Calculated properties

[DFT-r2SCAN] VPd2 (Immm): volume dependence of the magnetic moment, ∂ln m/∂ln V = 2.45, K = 177 GPa
[DFT-r2SCAN] La2Y2Co (C2/m): volume dependence of the magnetic moment, ∂ln m/∂ln V = 3.17, K = 30.6 GPa
[DFT-r2SCAN] Mn2Bi3 (R-3c): volume dependence of the magnetic moment, ∂ln m/∂ln V = 0.59, K = 48.4 GPa
[DFT-r2SCAN] Ti2Co2IrPtZn2 (P-4m2): volume dependence of the magnetic moment, ∂ln m/∂ln V = 1.57, K = 190 GPa
[DFT-r2SCAN] FeRh2Pt8 (C2/m): volume dependence of the magnetic moment, ∂ln m/∂ln V = 2.14, K = 253 GPa
[DFT-r2SCAN] La3Y2Pd2 (C2/m): volume dependence of the magnetic moment, ∂ln m/∂ln V = 2.36, K = 39.3 GPa
[DFT-r2SCAN] MnFeAl2 (Pmmm): volume dependence of the magnetic moment, ∂ln m/∂ln V = 1.07, K = 113 GPa
[DFT-r2SCAN] Cr2Se3 (C2/m): volume dependence of the magnetic moment, ∂ln m/∂ln V = 0.46, K = 71.5 GPa
[DFT-r2SCAN] Ca2MnIr4Ge3 (P-4m2): volume dependence of the magnetic moment, ∂ln m/∂ln V = 0.48, K = 145 GPa
[r2SCAN+U] SrLa2Mn2O7 (I4/mmm): volume dependence of the magnetic moment, ∂ln m/∂ln V = 0.26, K = 157 GPa
[r2SCAN+U] Cu2CoTeO6 (C2/c): volume dependence of the magnetic moment, ∂ln m/∂ln V = 0.08, K = 124 GPa
[r2SCAN+rVV10] CaScSb (I4/mmm): volume dependence of the magnetic moment, ∂ln m/∂ln V = 0.21, K = 53.7 GPa